{"compound": "NbWRu2Rh2", "space_group": "Imm2", "method": "HSE06 hybrid DFT", "electronic DOS in a window of about ±0.2 eV centered on the Fermi energy [states/eV per atom]": 0.809}
{"compound": "V8Nb", "space_group": "I4/mmm", "method": "r2SCAN meta-GGA", "electronic DOS in a window of about ±0.2 eV centered on the Fermi energy [states/eV per atom]": 1.552}
{"compound": "Ta3W", "space_group": "Immm", "method": "TM", "electronic DOS in a window of about ±0.2 eV centered on the Fermi energy [states/eV per atom]": 0.927, "average v_F [10⁵ m/s]": 5.043}
{"compound": "Ru5Mo3", "space_group": "P4/mmm", "system": "fixed W5Mo3 cell", "method": "LAK", "electronic DOS in a window of about ±0.2 eV centered on the Fermi energy [states/eV per atom]": 0.815}
{"compound": "Pd2AuCu3", "space_group": "P4/mmm", "method": "WC", "electronic DOS in a window of about ±0.2 eV centered on the Fermi energy [states/eV per atom]": 0.273}
{"compound": "NiAu6In2", "space_group": "C2/m", "method": "OFR2", "electronic DOS in a window of about ±0.2 eV centered on the Fermi energy [states/eV per atom]": 0.361}
{"compound": "Mg2Ag3Cd3", "space_group": "P-6m2", "system": "+1.6% [1-100] uniaxial strain", "method": "DFT-LDA", "electronic DOS in a window of about ±0.2 eV centered on the Fermi energy [states/eV per atom]": 0.309}
{"compound": "Mg4Au2In", "space_group": "R-3m", "system": "(10-11) slab, film 7.9 angstroms in thickness", "method": "DFT (PBEsol)", "remark": "doubtful", "electronic DOS in a window of about ±0.2 eV centered on the Fermi energy [states/eV per atom]": 0.346}